Simulation summary

## Cu2SbAs (Amm2)
r2SCAN results
heat of formation: 0.09 eV/atom

## Zn3Cd3SSe5 (Cm)
MACE-MPA-0 (machine-learned potential) results
heat of formation: -0.67 eV/atom

## BaZnO (P4/nmm)
r2SCAN results
heat of formation: -1.82 eV/atom

## ordered Sn0.25Ge0.75P (C2/m)
r2SCAN+D3(BJ) results
heat of formation: 0.04 eV/atom

## Ra2NpAmO6 (Fm-3m)
r2SCAN results
heat of formation: -3.19 eV/atom

## Al4Au4Ba (I4/m)
r2SCAN results
heat of formation: -0.64 eV/atom

## AlGeSb (P-3m1)
HSE06 results
remark: doubtful: it includes the strain energy of another functional's geometry
heat of formation: -0.04 eV/atom

## Sr2NCl (R-3m)
r2SCAN results
heat of formation: -1.69 eV/atom

## AuSiP (P63mc)
r2SCAN results
heat of formation: -0.24 eV/atom

## InCuTh2 (Fm-3m)
r2SCAN results
heat of formation: -0.10 eV/atom

## SrMg2Bi2 (P-3m1)
BEEF-vdW results
heat of formation: -0.57 eV/atom

## AlZn2Y3 (P-3m1)
r2SCAN results
heat of formation: -0.41 eV/atom

## La6Sb3AsSe2 (C2/m)
r2SCAN+rVV10 results
heat of formation: -1.84 eV/atom

## Co2FeTi3 (P4/mmm)
r2SCAN results
heat of formation: -0.35 eV/atom

## W2O2Cl5F (C2/m)
HSE06 results
remark: doubtful: it includes the strain energy of another functional's geometry
heat of formation: -1.35 eV/atom

## Co3SrO4 (Cmmm)
r2SCAN-L results
remark: doubtful: it includes the strain energy of another functional's geometry
heat of formation: -1.41 eV/atom